Within r2SCAN+rVV10, PbPtTe (P213) is found to have a compression modulus of 98 GPa.